| crystal | functional | remark | result |
|---|---|---|---|
| tetragonal Pb$_2$ZrTiO$_6$(110) [perovskite (100)] contacted by rhombohedral Ni$_3$S$_2$(10-11) | r2SCAN+rVV10 with HSE06 band edges | this method failed a lab check: a barrier's change between two metals on one substrate | p-SBH 2.07 eV |
| 4H-SiC channel with an amorphous Ca$_{0.8}$Ti$_{0.2}$O$_{1.2}$ dielectric | r2SCAN with hybrid band edges | a learned potential made the glass | hole tunneling barrier 2.749 eV |